Calculated properties

| formula | symmetry | theory | highest LO frequency of the IR-active modes [cm⁻¹] |
|---|---|---|---|
| GdFeO3-type TmVO₃ | - | r2SCAN+U and HSE06 | 750 |
| RuBi₄I₂ | I4/m | r2SCAN and r2SCAN+rVV10 | 217 |
| Tb₃CuSiS₇ | P6₃ | DFT (r2SCAN) | 574 |
| AgZnAsS3 | Cc | DFT (r2SCAN) | 392 |